Formula	Space group	Method	DOS(EF) [per eV per atom]
Mg3ZnGa3Ge2	P-62m	r²SCAN	0.29
CaPt2GaSn	#129	r²SCAN	0.56